Calculated properties

Q: What does r2SCAN with independent particles and G0W0's gap, where absorption reaches 1 per μm give for beta-MgMoO4 (gap: G0W0, wavelength: 589, thickness: 500) (remark: by direct transitions alone, 0.12 eV above the indirect gap)?
A: The photon energy at which the absorption coefficient reaches 1 μm⁻¹ is 6.88 eV.